Simulation summary

We ran PBE+D3(BJ) on Br2CuF2Sb (Pmn2_1, no. 31) and found that its cell volume V (12 atoms) is 240.1 Å³ and its volume per atom is 20.01 Å³. When As2CrSnSr (Pbcm, no. 57) is calculated with r2SCAN meta-GGA, the cell volume V (20 atoms) is 480.8 Å³ and the volume per atom is 24.04 Å³. When BeCrF6 (R-3, no. 148) is calculated with r2SCAN+U, the cell volume V (hexagonal axes) is 238.3 Å³ and the number of atoms in the cell is 24. When OsCuC5N6O (I4mm) is calculated with r2SCAN meta-GGA, the cell volume V (28 atoms) is 594.3 Å³ and the volume per atom is 21.22 Å³.